DFT results

Q: What does r2SCAN give for Li5Sr2Cu3N4 [Pmmm]?
A: The conventional cell volume is 191.8 Å³ and the number of formula units Z is 1.

Q: What does r2SCAN give for Li4Ba3As4 [Immm]?
A: The volume of the unit cell (Z = 2) is 535.7 Å³.

Task: estimate the PBE result for defect chalcopyrite mercury thiogallate [I-4].
Answer: unit cell volume 331.7 Å³ and number of atoms in the cell 14

Task: estimate the MACE-MPA-0 (machine-learned potential) result for AlIn3Sb4 [P-43m].
Answer: volume of the conventional unit cell 275.2 Å³, number of formula units Z 1 and volume per atom 34.40 Å³